Calculated properties

## Ti (P6/mmm)
GFN1-xTB (tight binding) results
unit cell volume: 54.78 Å³
number of atoms in the cell: 3
volume per atom: 18.26 Å³